Computed values

Task: estimate the LDA result for Fe3Ga2Ge3 in P-4n2.
Answer: total spin moment per formula unit 0.00 μB

Task: estimate the PBE+U result for Zn2MnP2O9 in I4cm (remark: another spin order may be lower).
Answer: net moment m per formula unit 3.00 μB

Task: estimate the HSE06 result for Ta2MoO6 in C2/m (remark: other calculations of this phase find no net moment).
Answer: net moment per formula unit 4.00 μB

Task: estimate the r2SCAN result for TiWCN in P3m1 (remark: another spin order may be lower).
Answer: total magnetic moment 0.96 μB per formula unit